DFT results

orthorhombic Cr2InAs3 in Pmn21, no. 31
functional: r2SCAN+rVV10
volume of the unit cell: 1442 Å³
number of formula units Z: 12

tetragonal TaVSi2SbP in P4mm, no. 99
functional: HSE06
volume of the unit cell (6 atoms): 93.28 Å³
volume per atom: 15.55 Å³